Computed values

Ag3Sn2Si3P6 (I-43m), holes; r2SCAN+SOC (remark: The undoped crystal's own electrons and holes change the coefficient by 10 μV/K or more up to 10¹⁸ per cm³ at 300 K, up to 10¹⁹ at 600 K and up to 10²⁰ at 900 K, and the second set's often at heavier doping and lower temperature too. Those values, of which some even have their sign reversed, hang on the gap, and on giving electrons and holes the same relaxation time. r2SCAN usually makes a gap too narrow. HSE06 gives these bands a gap of 0.49 eV); thermoelectric power at 900 K and a carrier density of 1e+18 cm⁻³ -5 uV/K; thermoelectric power at 900 K and a carrier density of 1e+19 cm⁻³ 23 uV/K; thermoelectric power at 900 K and a carrier density of 1e+20 cm⁻³ 195 uV/K; thermoelectric power at 900 K and a carrier density of 1e+21 cm⁻³ 90 uV/K